We ran LDA on GeSi7 (Cm) and found that its volume of the unit cell is 317.0 Å³ and its number of formula units Z is 2.
When Y3HfN4 (Pm-3m) is calculated with r2SCAN, the conventional cell volume is 109.7 Å³ and the number of formula units Z is 1.
We ran optB88-vdW on BaRh3B2 (P6/mmm) and found that its volume of the conventional unit cell is 85.96 Å³ and its number of atoms in the cell is 6.
When hexagonal Sc3Ru2PdIn3 (#189) is calculated with r2SCAN, the unit cell volume (9 atoms) is 170.2 Å³ and the volume per atom is 18.91 Å³.
We ran SevenNet-l3i5 (machine-learned potential) on FeNi3O4 (Pm-3m) (remark: not the ground state) and found that its conventional cell volume (8 atoms) is 77.54 Å³.
When rhombohedral Hg5Se4Te (#160) is calculated with r2SCAN, the unit-cell volume (hexagonal axes, 30 atoms) is 921.4 Å³.
We ran SevenNet-l3i5 (machine-learned potential) on orthorhombic CdSnTe2 (#65) and found that its unit-cell volume is 738.0 Å³ and its number of atoms in the cell is 24.
We ran r2SCAN on monoclinic Np2Tc3Si4 (#14) and found that its unit cell volume (18 atoms) is 302.9 Å³ and its volume per atom is 16.83 Å³.
When Na6NiI8 (Fm-3m) is calculated with r2SCAN+U+rVV10, the unit cell volume (60 atoms) is 2014 Å³ and the volume per atom is 33.57 Å³.
We ran r2SCAN on monoclinic Ga4NAs3 (#8) and found that its volume of the conventional unit cell is 312.2 Å³ and its number of formula units Z is 2.
When trigonal MnNiAs2 (#164) is calculated with r2SCAN, the cell volume V is 61.60 Å³ and the number of formula units Z is 1.
When rhombohedral Li2MgIrGe (#160) is calculated with PBE, the unit cell volume (hexagonal axes) is 223.4 Å³, the number of atoms in the cell is 15 and the volume per atom is 14.89 Å³.